Calculated properties

According to HISS, BiIrTh (110) (F-43m) (t_film = 4.8 Å) has a surface electron affinity of 2.90 eV. According to GLLB-SC, TiSi3C4 (P-4m2) has a hole mass (harmonic mean over directions) of 0.806 m_e.